Computed values

r²SCAN + SOC predicts that n-type conduction in Hg1 O2 Sr1 (R-3m, no. 166) has a maximum power factor per unit relaxation time (PF/τ) at 300 K of 15 ×10¹⁰ W/(m K² s), a maximum power factor per unit relaxation time (PF/τ) at 600 K of 42 ×10¹⁰ W/(m K² s) and a maximum power factor per unit relaxation time (PF/τ) at 900 K of 64 ×10¹⁰ W/(m K² s).

DFT (LDA) gives Cu4 Mg1 Sc1 (F-43m, no. 216) an atomic volume of 13.7 A^3/atom.